ScMnSi (P-62m) | r2SCAN | volume of the unit cell 148.3 Å³ | number of atoms in the cell 9
BaSrPCl (R3m, rhombohedral) | LDA | volume of the unit cell (hexagonal axes) 359.7 Å³ | number of formula units Z 3 | volume per atom 29.97 Å³
CaH4P2O8 (P-1, triclinic) | r2SCAN+rVV10 | volume of the unit cell 292.8 Å³ | number of formula units Z 2 | volume per atom 9.760 Å³
SrCoGe (P4/nmm, tetragonal) | r2SCAN+rVV10 | volume of the unit cell 143.9 Å³ | number of atoms in the cell 6
half-Heusler MnNiSb | PBE | volume of the unit cell 206.4 Å³ | number of formula units Z 4 | volume per atom 17.20 Å³
Li3AuO4 (Cmmm) | r2SCAN | volume of the unit cell 147.7 Å³ | number of formula units Z 2 | volume per atom 9.230 Å³
Ta3Nb4WC4 (P3m1) | PBEsol | volume of the unit cell (Z = 1) 162.5 Å³
3C-SiC (F-43m, cubic) | r2SCAN+rVV10 | volume of the unit cell 82.48 Å³ | number of atoms in the cell 8
Rb3AcBi2Se6 (C2/m) | r2SCAN+rVV10 | volume of the unit cell 792.5 Å³ | number of atoms in the cell 24
Nb5Mo (P-3m1) | PBEsol | volume of the unit cell 102.5 Å³ | number of formula units Z 1 | volume per atom 17.08 Å³
W3In (Pm-3n, cubic) | PBEsol | volume of the unit cell 131.3 Å³ | number of atoms in the cell 8 | volume per atom 16.41 Å³
Sr2RuIO6 (P-1, triclinic) | r2SCAN | volume of the unit cell (80 atoms) 1223 Å³
TiRhSi (Pnma, orthorhombic) | r2SCAN | volume of the unit cell (12 atoms) 172.0 Å³
TiFe3Al2 (P4/mmm, tetragonal) | EAM (force field) | volume of the unit cell (Z = 1) 82.51 Å³ | volume per atom 13.75 Å³
Hg2MgCd5Te8 (Pm, monoclinic) | PBEsol | volume of the unit cell 547.3 Å³ | number of formula units Z 1
Ta4Nb5 (P-3m1) | r2SCAN | volume of the unit cell (Z = 1) 162.1 Å³
Ti3InN4 (Pm-3m, cubic) | PBE | volume of the unit cell (8 atoms) 84.61 Å³ | volume per atom 10.58 Å³
NaEuAu3P2 (R-3m, rhombohedral) | r2SCAN | volume of the unit cell (hexagonal axes, Z = 3) 514.5 Å³
Sr7SnP6 (Ibam, orthorhombic) | r2SCAN+rVV10 | volume of the unit cell 1751 Å³ | number of atoms in the cell 56
AgI (P3m1, trigonal) | r2SCAN+D4 | volume of the unit cell 295.4 Å³ | number of atoms in the cell 10
Y2C electride | r2SCAN | volume of the unit cell (hexagonal axes) 208.5 Å³ | number of formula units Z 3
CdInGaO4 (R3m) | MACE-MPA-0 (machine-learned potential) | volume of the unit cell (hexagonal axes) 279.4 Å³ | number of formula units Z 3
La2YScO6 (P1, triclinic) | SG4 | volume of the unit cell (Z = 2) 307.1 Å³ | volume per atom 15.35 Å³
LaYO3 (R32, rhombohedral) | PBEsol | volume of the unit cell (hexagonal axes) 469.8 Å³ | number of formula units Z 6 | volume per atom 15.66 Å³
KMgScH6 (P-6m2) | PBEsol | volume of the unit cell 87.77 Å³ | number of atoms in the cell 9
cubic SrSnO3 (Pm-3m) | revPBE | volume of the unit cell (5 atoms) 71.85 Å³
ZnGa2STe2Se (P1) | MS-B86bl | volume of the unit cell (7 atoms) 192.4 Å³
Mo3S4Te2 (P3m1, trigonal) | rev-vdW-DF2 | volume of the unit cell 186.5 Å³ | number of formula units Z 1
IrPTe (Pmn2_1, orthorhombic) | PBEsol | volume of the unit cell (6 atoms) 113.7 Å³
Ni2VGa (Fm-3m, cubic) | rVV10 | volume of the unit cell (16 atoms) 198.1 Å³ | volume per atom 12.38 Å³
HfV3N4 (I4/mmm, tetragonal) | r2SCAN | volume of the unit cell (Z = 2) 151.9 Å³
CsSc(SeO3)2 (Pnma) | PBE | volume of the unit cell 739.6 Å³ | number of atoms in the cell 40